{"formula": "V4CN", "sg": "P-3m1", "xc": "BEEF-vdW", "theoretical bandgap energy [eV]": 0.00}
{"formula": "tetragonal strontium gold aluminum germanide (Sr2Au3AlGe4)", "sg": "P-4m2", "xc": "vdW-DF3-opt1", "theoretical bandgap energy [eV]": 0.00}
{"formula": "triclinic C16H12O2S9", "sg": "P-1", "xc": "PBEsol+D3(BJ)", "theoretical bandgap energy [eV]": 1.02}
{"formula": "monoclinic C16H18N4S2", "sg": "P2_1/c", "xc": "hybrid DFT (HSE06)", "theoretical bandgap energy [eV]": 3.03}
{"formula": "orthorhombic AsPtS", "sg": "Pca2_1", "xc": "hybrid DFT (HSE06)", "theoretical bandgap energy [eV]": 0.00}
{"formula": "MgHgSe2", "sg": "Pna21", "case": "(100) surface, 3.7 Å film", "xc": "hybrid DFT (HSE06)", "theoretical bandgap energy [eV]": 2.65}
{"formula": "tetragonal Al2CuNiPt2Ti2", "sg": "P-4m2", "xc": "SG4", "theoretical bandgap energy [eV]": 0.00}
{"formula": "orthorhombic indium aluminum phosphide (InAl2P3)", "sg": "Imm2", "xc": "hybrid DFT (HSE06)", "theoretical bandgap energy [eV]": 2.23}
{"formula": "orthorhombic Al2As2In3P3", "sg": "Imm2", "xc": "hybrid DFT (HSE06)", "theoretical bandgap energy [eV]": 1.61}
{"formula": "cubic double perovskite barium magnesium tungstate", "xc": "G0W0 with spin-orbit coupling", "theoretical bandgap energy [eV]": 4.76}
{"formula": "cubic GeOZn3", "sg": "Pm-3m", "xc": "DFT-PBEsol", "theoretical bandgap energy [eV]": 0.00}
{"formula": "Sc2AlCo3", "sg": "R-3m", "case": "on the lattice of Sc2FeCo3", "xc": "hybrid DFT (HSE06)", "theoretical bandgap energy [eV]": 0.00}
{"formula": "cubic barium palladium zirconium oxide (Ba2PdZrO6)", "sg": "Fm-3m", "xc": "hybrid DFT (HSE06)", "theoretical bandgap energy [eV]": 2.81}
{"formula": "trigonal ordered Mg0.2Zn0.8Se", "sg": "P3m1", "xc": "hybrid DFT (HSE06)", "theoretical bandgap energy [eV]": 2.51}
{"formula": "orthorhombic perovskite calcium ruthenium trioxide", "xc": "hybrid DFT (HSE06)", "theoretical bandgap energy [eV]": 0.00, "experiment": "band gap 0 eV (a metal, no gap)"}
{"formula": "tetragonal yttrium iridium indium boride (Y2Ir5InB2)", "sg": "P4/mbm", "xc": "DFT (r2SCAN)", "theoretical bandgap energy [eV]": 0.00}